Computed values

According to HSEsol, Ba3CaS4 (P4/mmm) (on the lattice of Ba3CaSe4) has a calculated smallest direct gap of 3.118 eV.

At the HSE level, Cs4H4TeS3 (Cm) shows a calculated smallest direct gap of 2.190 eV.

According to GLLB-SC, hexagonal GaInO3 has a calculated smallest direct gap of 3.767 eV. In the lab, GaInO3 (β-Ga2O3 type, C2/m) shows a band gap of 3.3 eV (approximate).

At the RS-DDH level, aluminium niobate (P2_1/c) (at the lattice parameters of ScNbO4) shows a calculated smallest direct gap of 3.450 eV.

According to DFT-LDA, germanium(IV) sulfide (Ibam) has a calculated smallest direct gap of 1.816 eV.

According to GLLB-SC, GeBi4Te7 (P-3m1) (uniaxial strain ε = -0.8% along [11-20]) has a calculated smallest direct gap of 1.059 eV. In the lab, unstrained GeBi4Te7 (P-3m1) shows a band gap of 0.21 eV (electrical resistivity).

At the GW (G0W0@HSE06) level, SnCdO2 (Imma) shows a calculated smallest direct gap of 1.996 eV.

At the HSE level, BaLu2O4 (Cmcm) shows a calculated smallest direct gap of 4.465 eV.